Calculated properties

Within r2SCAN+SOC, Ti4W5 in P-3m1 is found to have a volume of the conventional unit cell (9 atoms) of 144.0 Å³ and a volume per atom of 16.00 Å³.
Within PBEsol, MnFe5Tl4 in P4/mmm is found to have a volume of the conventional unit cell of 155.7 Å³, a number of formula units Z of 1 and a volume per atom of 15.57 Å³.
Within PBE, ordered Al₀.₅In₁.₅NAs in Pm is found to have a volume of the conventional unit cell of 160.9 Å³ and a number of atoms in the cell of 8.
AlMoSb in I4mm was studied in vdW-DF, where its volume of the conventional unit cell (Z = 2) equals 110.0 Å³.
Cl₆KRbW in F4̄3m was studied in r²SCAN, where its volume of the conventional unit cell (Z = 4) equals 959.9 Å³.
Within r²SCAN, CoI₄Tl₂ in I4̄2m is found to have a volume of the conventional unit cell (14 atoms) of 551.2 Å³.
Within PBEsol, Ag₂BrF₄Na₃ in Cm is found to have a volume of the conventional unit cell (20 atoms) of 320.3 Å³.
CuInSe₄Sn in I4̄ was studied in PET-MAD-S 1.6+D3(BJ) (machine-learned potential), where its volume of the conventional unit cell equals 365.7 Å³ and its number of formula units Z equals 2.
Within PBE, Pd in Fm-3m is found to have a volume of the conventional unit cell of 61.22 Å³ and a number of atoms in the cell of 4.
BiNa₃Sb₂Sr₃ in P6̄2m was studied in revM06, where its volume of the conventional unit cell equals 286.3 Å³, its number of formula units Z equals 1 and its volume per atom equals 31.81 Å³.
Within r2SCAN+D3(BJ), BiInS₃ in Cmc2₁ is found to have a volume of the conventional unit cell of 501.9 Å³ and a number of atoms in the cell of 20.
Within PET-OMAD-S (machine-learned potential), AuPtRhY in Pmmm is found to have a volume of the conventional unit cell of 67.66 Å³ and a number of formula units Z of 1.